Simulation summary

r2SCAN run on monoclinic HfO₂, complex formed by a C substitutional on O and a C substitutional on O (C_O–C_O) (remark: C_O–C_O(+8) may not be converged; the host may rearrange around C_O–C_O(+8); a level of C_O–C_O may be missing) finished: association energy (isolated defects minus complex) for (C_O-C_O)•••••••• from C_O•••• + C_O•••• = -2.28 eV
PBE0 run on ordered Hf₀.₅Zr₀.₅O₂ (Pc), complex formed by a F substitutional on O and a Sc substitutional on Hf (F_O–Sc_Hf), alloy with ordered site occupancy finished: association energy (isolated defects minus complex) for (F_O-Sc_Hf)• from F_O• + Sc_Hf× = 0.23 eV, association energy (isolated defects minus complex) for (F_O-Sc_Hf)× from F_O• + Sc_Hf′ = 0.47 eV